We ran RPBE on Zr3GeN in Cmcm (compare: mixture) and found that its GGA-RPBE atomic volume is 17.29 Å^3/atom and its RPBE formation energy is -1.095 eV atom⁻¹.
We ran RPBE on Ta6In3C4 in P-6m2 (compare: mixture) and found that its GGA-RPBE atomic volume is 15.29 Å^3/atom and its RPBE formation energy is -0.395 eV atom⁻¹.